{"compound": "cubic cesium strontium chloride", "space_group": "No. 221", "system": "conduction electrons", "method": "r2SCAN + SOC", "highest power factor over relaxation time (300 K) [×10¹⁰ W/(m K² s)]": 2.7, "highest power factor over relaxation time (600 K) [×10¹⁰ W/(m K² s)]": 7.5, "highest power factor over relaxation time (900 K) [×10¹⁰ W/(m K² s)]": 14}
{"compound": "antiperovskite BrORb3", "system": "free holes", "method": "r2SCAN + SOC", "remark": "The undoped crystal's own electrons and holes change the coefficient by 10 μV/K or more up to 10¹⁸ per cm³ at 600 K and up to 10¹⁹ at 900 K, and the second set's often at heavier doping and lower temperature too. Those values, of which some even have their sign reversed, hang on the gap, and on giving electrons and holes the same relaxation time. r2SCAN usually makes a gap too narrow. HSE06 gives these bands a gap of 1.61 eV", "highest power factor over relaxation time (300 K) [×10¹⁰ W/(m K² s)]": 46, "highest power factor over relaxation time (600 K) [×10¹⁰ W/(m K² s)]": 89, "highest power factor over relaxation time (900 K) [×10¹⁰ W/(m K² s)]": 110}
{"compound": "Au2S4SnSr", "space_group": "No. 23", "system": "free holes", "method": "r2SCAN + SOC", "remark": "The undoped crystal's own electrons and holes change the coefficient by 10 μV/K or more up to 10¹⁸ per cm³ at 900 K, and the second set's often at heavier doping and lower temperature too. Those values hang on the gap, and on giving electrons and holes the same relaxation time. r2SCAN usually makes a gap too narrow. HSE06 gives these bands a gap of 1.50 eV", "highest power factor over relaxation time (300 K) [×10¹⁰ W/(m K² s)]": 4.0, "highest power factor over relaxation time (600 K) [×10¹⁰ W/(m K² s)]": 10, "highest power factor over relaxation time (900 K) [×10¹⁰ W/(m K² s)]": 17}
{"compound": "BaMgS4Si", "space_group": "No. 11", "system": "conduction electrons", "method": "HSE06 + SOC", "highest power factor over relaxation time (300 K) [×10¹⁰ W/(m K² s)]": 14, "highest power factor over relaxation time (600 K) [×10¹⁰ W/(m K² s)]": 28, "highest power factor over relaxation time (900 K) [×10¹⁰ W/(m K² s)]": 39}
{"compound": "ordered Ba0.8Sr0.2Te", "space_group": "No. 166", "system": "conduction electrons", "method": "r2SCAN + SOC", "highest power factor over relaxation time (with a coefficient of at least 100 microvolt per K, 900 K) [×10¹⁰ W/(m K² s)]": 38}
{"compound": "CuPtPS2", "space_group": "Cmc21", "system": "holes", "method": "r2SCAN + SOC", "remark": "The undoped crystal's own electrons and holes change the coefficient by 10 μV/K or more up to 10¹⁹ per cm³ at 300 K, up to 10¹⁹ at 600 K and up to 10²⁰ at 900 K, and the second set's often at heavier doping and lower temperature too. Those values, of which some even have their sign reversed, hang on the gap, and on giving electrons and holes the same relaxation time. r2SCAN usually makes a gap too narrow. HSE06 gives these bands a gap of 0.71 eV", "highest power factor over relaxation time (with a coefficient of at least 100 microvolt per K, 600 K) [×10¹⁰ W/(m K² s)]": 8.2, "highest power factor over relaxation time (with a coefficient of at least 100 microvolt per K, 900 K) [×10¹⁰ W/(m K² s)]": 18}
{"compound": "AsCuS4Sn", "space_group": "No. 74", "system": "free holes", "method": "r2SCAN + SOC", "remark": "The undoped crystal's own electrons and holes change the coefficient by 10 μV/K or more up to 10¹⁸ per cm³ at 300 K, up to 10¹⁹ at 600 K and up to 10²⁰ at 900 K, and the second set's often at heavier doping and lower temperature too. Those values, of which some even have their sign reversed, hang on the gap, and on giving electrons and holes the same relaxation time. r2SCAN usually makes a gap too narrow. HSE06 gives these bands a gap of 0.66 eV", "highest power factor over relaxation time (300 K) [×10¹⁰ W/(m K² s)]": 20, "highest power factor over relaxation time (600 K) [×10¹⁰ W/(m K² s)]": 38, "highest power factor over relaxation time (900 K) [×10¹⁰ W/(m K² s)]": 49}
{"compound": "CuAlTeSe", "space_group": "Cc", "system": "holes", "method": "HSE06 + SOC", "highest power factor over relaxation time (with a coefficient of at least 100 microvolt per K, 300 K) [×10¹⁰ W/(m K² s)]": 6.3}
{"compound": "AuCu2S4Sb", "space_group": "No. 121", "system": "conduction electrons", "method": "r2SCAN + SOC", "remark": "The undoped crystal's own electrons and holes change the coefficient by 10 μV/K or more up to 10²⁰ per cm³ at 300 K, up to 10²⁰ at 600 K and up to 10²¹ at 900 K, and the second set's often at heavier doping and lower temperature too. Those values, of which some even have their sign reversed, hang on the overlap, and on giving electrons and holes the same relaxation time. r2SCAN can close a real gap. HSE06 gives these bands a gap of 0.34 eV", "highest power factor over relaxation time (300 K) [×10¹⁰ W/(m K² s)]": 5.0, "highest power factor over relaxation time (600 K) [×10¹⁰ W/(m K² s)]": 12, "highest power factor over relaxation time (900 K) [×10¹⁰ W/(m K² s)]": 17}
{"compound": "Bi2Sn2Te5", "space_group": "No. 164", "system": "conduction electrons", "method": "r2SCAN + SOC", "remark": "The undoped crystal's own electrons and holes change the coefficient by 10 μV/K or more up to 10¹⁹ per cm³ at 300 K, up to 10²⁰ at 600 K and up to 10²⁰ at 900 K, and the second set's often at heavier doping and lower temperature too. Those values, of which some even have their sign reversed, hang on the overlap, and on giving electrons and holes the same relaxation time. r2SCAN can close a real gap. HSE06 gives these bands no gap", "highest power factor over relaxation time (300 K) [×10¹⁰ W/(m K² s)]": 6.9}
{"compound": "As3BrHg2", "space_group": "No. 15", "system": "conduction electrons", "method": "HSE06 + SOC", "highest power factor over relaxation time (300 K) [×10¹⁰ W/(m K² s)]": 7.2, "highest power factor over relaxation time (600 K) [×10¹⁰ W/(m K² s)]": 23, "highest power factor over relaxation time (900 K) [×10¹⁰ W/(m K² s)]": 38}
{"compound": "scheelite-type rubidium perrhenate", "system": "conduction electrons", "method": "HSE06 + SOC", "highest power factor over relaxation time (300 K) [×10¹⁰ W/(m K² s)]": 5.6, "highest power factor over relaxation time (600 K) [×10¹⁰ W/(m K² s)]": 11, "highest power factor over relaxation time (900 K) [×10¹⁰ W/(m K² s)]": 12}
{"compound": "CuO3Ta", "space_group": "No. 62", "system": "free holes", "method": "r2SCAN + SOC", "remark": "The undoped crystal's own electrons and holes change the coefficient by 10 μV/K or more up to 10¹⁸ per cm³ at 600 K and up to 10²⁰ at 900 K, and the second set's often at heavier doping and lower temperature too. Those values, of which some even have their sign reversed, hang on the gap, and on giving electrons and holes the same relaxation time. r2SCAN usually makes a gap too narrow. HSE06 gives these bands a gap of 2.03 eV; The holes are so heavy that they may hop rather than move in bands, which the calculation assumes", "highest power factor over relaxation time (300 K) [×10¹⁰ W/(m K² s)]": 14, "highest power factor over relaxation time (600 K) [×10¹⁰ W/(m K² s)]": 15, "highest power factor over relaxation time (900 K) [×10¹⁰ W/(m K² s)]": 13}
{"compound": "As5ITe7", "space_group": "No. 8", "system": "conduction electrons", "method": "HSE06 + SOC", "highest power factor over relaxation time (300 K) [×10¹⁰ W/(m K² s)]": 12, "highest power factor over relaxation time (600 K) [×10¹⁰ W/(m K² s)]": 26, "highest power factor over relaxation time (900 K) [×10¹⁰ W/(m K² s)]": 38}
{"compound": "NaLi2PO4", "space_group": "Pnma", "system": "holes", "method": "HSE06 + SOC", "remark": "The holes are so heavy that they may hop rather than move in bands, which the calculation assumes", "highest power factor over relaxation time (300 K) [×10¹⁰ W/(m K² s)]": 15}
{"compound": "ordered CdTe0.5Se0.5", "space_group": "No. 115", "system": "free holes", "method": "HSE06 + SOC", "highest power factor over relaxation time (300 K) [×10¹⁰ W/(m K² s)]": 5.6, "highest power factor over relaxation time (600 K) [×10¹⁰ W/(m K² s)]": 17, "highest power factor over relaxation time (900 K) [×10¹⁰ W/(m K² s)]": 36}
{"compound": "Ca2NSbZn", "space_group": "No. 123", "system": "free holes", "method": "r2SCAN + SOC", "remark": "The undoped crystal's own electrons and holes change the coefficient by 10 μV/K or more up to 10²¹ per cm³ at 300 K, up to 10²¹ at 600 K and up to 10²¹ at 900 K, and the second set's often at heavier doping and lower temperature too. Those values hang on the overlap, and on giving electrons and holes the same relaxation time. r2SCAN can close a real gap. HSE06 gives these bands no gap", "highest power factor over relaxation time (300 K) [×10¹⁰ W/(m K² s)]": 2.0, "highest power factor over relaxation time (600 K) [×10¹⁰ W/(m K² s)]": 6.3, "highest power factor over relaxation time (900 K) [×10¹⁰ W/(m K² s)]": 9.9}
{"compound": "AlVMoO7", "space_group": "Pnma", "system": "holes", "method": "HSE06 + SOC", "highest power factor over relaxation time (300 K) [×10¹⁰ W/(m K² s)]": 7.5}
{"compound": "CdCu2Se4Si", "space_group": "No. 121", "system": "conduction electrons", "method": "r2SCAN + SOC", "remark": "The undoped crystal's own electrons and holes change the coefficient by 10 μV/K or more up to 10¹⁸ per cm³ at 900 K, and the second set's often at heavier doping and lower temperature too. Those values hang on the gap, and on giving electrons and holes the same relaxation time. r2SCAN usually makes a gap too narrow. HSE06 gives these bands a gap of 1.45 eV", "highest power factor over relaxation time (with a coefficient of at least 100 microvolt per K, 900 K) [×10¹⁰ W/(m K² s)]": 7.0}
{"compound": "Ca5P8", "space_group": "No. 12", "system": "free holes", "method": "HSE06 + SOC", "highest power factor over relaxation time (300 K) [×10¹⁰ W/(m K² s)]": 9.4, "highest power factor over relaxation time (600 K) [×10¹⁰ W/(m K² s)]": 21, "highest power factor over relaxation time (900 K) [×10¹⁰ W/(m K² s)]": 30}
{"compound": "GaK2NaP2", "space_group": "No. 72", "system": "free holes", "method": "HSE06 + SOC", "highest power factor over relaxation time (300 K) [×10¹⁰ W/(m K² s)]": 18, "highest power factor over relaxation time (600 K) [×10¹⁰ W/(m K² s)]": 34, "highest power factor over relaxation time (900 K) [×10¹⁰ W/(m K² s)]": 41}
{"compound": "Cd(C2H6OS)2(SCN)2", "space_group": "No. 2", "system": "conduction electrons", "method": "r2SCAN + SOC", "highest power factor over relaxation time (300 K) [×10¹⁰ W/(m K² s)]": 10, "highest power factor over relaxation time (600 K) [×10¹⁰ W/(m K² s)]": 16, "highest power factor over relaxation time (900 K) [×10¹⁰ W/(m K² s)]": 19}
{"compound": "TbPO4 (terbium(III) phosphate)", "space_group": "No. 141", "system": "conduction electrons", "method": "HSE06", "highest power factor over relaxation time (300 K) [×10¹⁰ W/(m K² s)]": 21, "highest power factor over relaxation time (600 K) [×10¹⁰ W/(m K² s)]": 47, "highest power factor over relaxation time (900 K) [×10¹⁰ W/(m K² s)]": 66}
{"compound": "BBaF6In", "space_group": "No. 1", "system": "conduction electrons", "method": "HSE06 + SOC", "highest power factor over relaxation time (300 K) [×10¹⁰ W/(m K² s)]": 3.7, "highest power factor over relaxation time (600 K) [×10¹⁰ W/(m K² s)]": 12, "highest power factor over relaxation time (900 K) [×10¹⁰ W/(m K² s)]": 21}